Calculated properties

- C$_{14}$H$_{15}$AlBCl$_4$NO$_2$ in P-1, #2: r2SCAN+rVV10 shifted to the HSE06 gap refractive index at long wavelengths 1.72, electronic permittivity 2.98, refractive index at 589 nm 1.76, birefringence at long wavelengths 0.293, birefringence at 589 nm 0.339, Abbe number 24
- CsCrNpS4 in P-1: r2SCAN+rVV10 shifted to the HSE06 gap refractive index at long wavelengths 2.83, electronic permittivity 7.99, refractive index at 589 nm 2.12, birefringence at long wavelengths 0.933, birefringence at 589 nm 0.826, onset of direct absorption at 1 per μm 1.19 eV
- Rb$_3$TlU$_2$Te$_6$ in C2/m, #12: r2SCAN+rVV10 shifted to the HSE06 gap refractive index at long wavelengths 2.63, electronic permittivity 6.92, refractive index at 589 nm 2.92, birefringence at long wavelengths 0.455, birefringence at 589 nm 0.516, onset of direct absorption at 1 per μm 1.28 eV
- EuAl$_2$Te$_4$ in P4/nbm, #125: r2SCAN+rVV10 shifted to the HSE06 gap refractive index at long wavelengths 2.49, electronic permittivity 6.20, refractive index at 589 nm 2.65, birefringence at long wavelengths 0.150, birefringence at 589 nm 0.176, onset of direct absorption at 1 per μm 2.41 eV
- Rb$_4$LaU$_3$Te$_8$ in R-3m, #166: r2SCAN+rVV10 shifted to the HSE06 gap refractive index at long wavelengths 2.62, electronic permittivity 6.86, refractive index at 589 nm 2.26, birefringence at long wavelengths 0.473, birefringence at 589 nm 0.184, onset of direct absorption at 1 per μm 1.05 eV
- LiPdCl$_4$ in P-1, #2: r2SCAN+rVV10 shifted to the HSE06 gap refractive index at long wavelengths 2.28, electronic permittivity 5.18, refractive index at 589 nm 3.25, birefringence at long wavelengths 0.227, birefringence at 589 nm 1.891, onset of direct absorption at 1 per μm 1.96 eV
- PuKCs$_2$Cl$_6$ in P2$_1$/c: r2SCAN+rVV10 shifted to the HSE06 gap refractive index at long wavelengths 1.58, electronic permittivity 2.51, refractive index at 589 nm 1.60, birefringence at long wavelengths 0.006, birefringence at 589 nm 0.006, Abbe number 58
- KZnAsSe$_3$ in P2$_1$/m, #11: r2SCAN+rVV10 shifted to the HSE06 gap refractive index at long wavelengths 2.87, electronic permittivity 8.21, refractive index at 589 nm 3.47, birefringence at long wavelengths 0.599, birefringence at 589 nm 1.260, onset of direct absorption at 1 per μm 2.15 eV